Pd3In with Ni on 7 of 18 Pd sites and Sb on 2 of 6 In sites by DFT-r2SCAN (remark: it fails the test of stability) => volume change relative to the constituent elements -12.54 %, formation energy -0.2836 eV/atom, E(compound) − E(competing phases) 0.1022 eV/atom
orthorhombic Mg$_{6}$Ag$_{5}$Ga in Cmmm by DFT-r2SCAN => energy above the hull (EAH) 7 meV atom⁻¹, cohesive energy E$_{c}$ 2.49 eV atom⁻¹, D(E$_{F}$) 0.27 per eV per atom, Sommerfeld parameter γ from the bare DOS at E$_{F}$ 7.4 mJ/(mol K²), volumetric mass density 5.78 g/cm^3
monoclinic CsCuIrS$_{3}$ in P2$_{1}$/m by DFT-r2SCAN => energy above the hull (EAH) 37 meV atom⁻¹, cohesive energy E$_{c}$ 4.12 eV atom⁻¹, D(E$_{F}$) 0.33 per eV per atom, Sommerfeld parameter γ from the bare DOS at E$_{F}$ 4.68 mJ/(mol K²), volumetric mass density 5.91 g/cm^3, E$_{form}$ (SOC) -0.697 eV atom⁻¹
Hf2NbPd9 in P4/mmm by DFT-r2SCAN => energy above the hull (EAH) 67 meV atom⁻¹, cohesive energy E$_{c}$ 5.34 eV atom⁻¹, D(E$_{F}$) 0.38 per eV per atom, Sommerfeld parameter γ from the bare DOS at E$_{F}$ 10.9 mJ/(mol K²), volumetric mass density 12.43 g/cm^3, E$_{form}$ (SOC) -0.667 eV atom⁻¹
orthorhombic ordered Mg$_{0.5}$Zn$_{0.5}$Se in Pna2$_{1}$ by r2SCAN+rVV10 => heat capacity at constant volume (50 K) 15.4 J/(mol K), heat capacity at constant volume (100 K) 30.6 J/(mol K), heat capacity at constant volume (200 K) 43.0 J/(mol K), heat capacity at constant volume (298 K) 46.4 J/(mol K), heat capacity at constant volume (600 K) 49.0 J/(mol K), heat capacity at constant volume (1000 K) 49.6 J/(mol K)
rhombohedral Sc$_{2}$CoRu$_{3}$ in R-3m by DFT-r2SCAN => energy above the hull (EAH) 31 meV atom⁻¹, cohesive energy E$_{c}$ 5.64 eV atom⁻¹, D(E$_{F}$) 0.63 per eV per atom, Sommerfeld parameter γ from the bare DOS at E$_{F}$ 8.88 mJ/(mol K²), volumetric mass density 8.05 g/cm^3
trigonal Cr$_{4}$VTe$_{8}$ in P-3m1 by r2SCAN+rVV10 => energy above the hull (EAH) 36 meV atom⁻¹, cohesive energy E$_{c}$ 3.51 eV atom⁻¹, D(E$_{F}$) 0.30 per eV per atom, Sommerfeld parameter γ from the bare DOS at E$_{F}$ 9.2 mJ/(mol K²), volumetric mass density 6.47 g/cm^3, E$_{form}$ (SOC) -0.438 eV atom⁻¹
CaGaN in P4/nmm by DFT-PBEsol => lowest zone-centre optic mode frequency (negative when imaginary) 103.7 1/cm, directionally averaged linear coefficient of thermal expansion (CTE) at 300 K 13.36 ppm/K, in-plane (⊥ c) coefficient of linear thermal expansion at 300 K 16.36 ppm/K, c-axis coefficient of thermal expansion (CTE) at 300 K 7.378 ppm/K, mode-averaged Grüneisen parameter at T = 300 K 1.461, heat capacity at constant pressure (300 K) 65.52 J/(mol K)
tetragonal Sr$_{2}$LaRh$_{4}$Sn$_{3}$ in P-4m2 by DFT-r2SCAN => energy above the hull (EAH) 36 meV atom⁻¹, cohesive energy E$_{c}$ 4.61 eV atom⁻¹, D(E$_{F}$) 0.48 per eV per atom, Sommerfeld parameter γ from the bare DOS at E$_{F}$ 11.3 mJ/(mol K²), volumetric mass density 7.63 g/cm^3, E$_{form}$ (SOC) -0.704 eV atom⁻¹
trigonal MgLuNi$_{2}$P$_{2}$ in P-3m1 by PBEsol+DMFT => Sommerfeld coefficient 4.380 mJ/(mol K²)
monoclinic ordered TiSi$_{0.5}$Ge$_{0.5}$ in P2/m by PBEsol+DMFT => Sommerfeld coefficient 3.066 mJ/(mol K²)
rhombohedral V$_{2}$MoP$_{3}$ in R32 by DFT-PBEsol => directionally averaged linear coefficient of thermal expansion (CTE) at 300 K 5.898 ppm/K, mode-averaged Grüneisen parameter at T = 300 K 1.338, heat capacity at constant pressure (300 K) 127.14 J/(mol K), entropy (298.15 K) 115.08 J/(mol K)
monoclinic ordered InP$_{0.5}$Sb$_{0.5}$ in C2/m by PET-OMAD-S (machine-learned potential) => lowest zone-centre optic mode frequency (negative when imaginary) 72.06 1/cm, directionally averaged linear coefficient of thermal expansion (CTE) at 300 K 20.28 ppm/K, mode-averaged Grüneisen parameter at T = 300 K 2.189, heat capacity at constant pressure (300 K) 50.34 J/(mol K), entropy (298.15 K) 88.76 J/(mol K)
Ni$_{2}$Ga intermetallic by DFT-r2SCAN => volume change relative to the constituent elements -14.6 %, formation energy -87.3 kJ/mol, E(compound) − E(competing phases) 8.7 kJ/mol, Young modulus 171 GPa, volume modulus of elasticity 191 GPa, rigidity modulus 63 GPa
amorphous Si88Ca12 oxynitride with 51% N by r2SCAN+rVV10 (remark: a learned potential made the glass) => phonon contribution to the entropy at 300 K 1.53 k_B per atom, vibrational zero-point energy 104 meV atom⁻¹
tetragonal ZrNiSi in I4/mmm by PBEsol+DMFT => Sommerfeld coefficient 6.288 mJ/(mol K²)
cubic ZrTiMn$_{4}$ in F-43m, double counting: fixed, bands: pbesol, kelvin: 600 by PBEsol+DMFT at 600 K with a fixed double counting => magnetic-ion contribution to the states at the poorer edge of the DMFT gap (0 if there is no gap or a wide band sets it) 0.00 %, electronic heat capacity coefficient by DMFT 47.4 mJ/(mol K²)
cubic CrRh$_{3}$ in Pm-3m by PBEsol+DMFT => Sommerfeld coefficient 36.524 mJ/(mol K²)
orthorhombic Ba$_{2}$GaZrTe$_{5}$ in Cmc2$_{1}$ by r2SCAN+rVV10 => energy above the hull (EAH) 62 meV atom⁻¹, cohesive energy E$_{c}$ 4.21 eV atom⁻¹, D(E$_{F}$) 0.32 per eV per atom, Sommerfeld parameter γ from the bare DOS at E$_{F}$ 6.75 mJ/(mol K²), volumetric mass density 5.79 g/cm^3, E$_{form}$ (SOC) -1.316 eV atom⁻¹
orthorhombic ordered Hf$_{0.75}$Ti$_{0.25}$C in Cmmm by PBEsol+DMFT => Sommerfeld coefficient 0.700 mJ/(mol K²)
ZrRhSi in P21/m by DFT-r2SCAN => energy above the hull (EAH) 16 meV atom⁻¹, cohesive energy E$_{c}$ 6.41 eV atom⁻¹, D(E$_{F}$) 0.57 per eV per atom, Sommerfeld parameter γ from the bare DOS at E$_{F}$ 4.05 mJ/(mol K²), volumetric mass density 7.70 g/cm^3
orthorhombic CuTaS$_{3}$ in Pnma by DFT-r2SCAN => lattice vibrational entropy at 50 K 14.5 J/(mol K), lattice vibrational entropy at 100 K 44.0 J/(mol K), lattice vibrational entropy at 200 K 100.0 J/(mol K), lattice vibrational entropy at 298 K 142.0 J/(mol K), lattice vibrational entropy at 600 K 224.0 J/(mol K), lattice vibrational entropy at 1000 K 286.5 J/(mol K)
RhIn2 in Fm-3m by PET-OMAD-S (machine-learned potential) => lowest zone-centre optic mode frequency (negative when imaginary) 143.3 1/cm, directionally averaged linear coefficient of thermal expansion (CTE) at 300 K 12.12 ppm/K, mode-averaged Grüneisen parameter at T = 300 K 1.895, heat capacity at constant pressure (300 K) 74.01 J/(mol K), entropy (298.15 K) 122.37 J/(mol K)
triclinic Mg$_{13}$Pt$_{2}$ in P-1 by DFT-r2SCAN => energy above the hull (EAH) 42 meV atom⁻¹, cohesive energy E$_{c}$ 2.53 eV atom⁻¹, D(E$_{F}$) 0.34 per eV per atom, Sommerfeld parameter γ from the bare DOS at E$_{F}$ 12.2 mJ/(mol K²), volumetric mass density 3.70 g/cm^3, E$_{form}$ (SOC) -0.280 eV atom⁻¹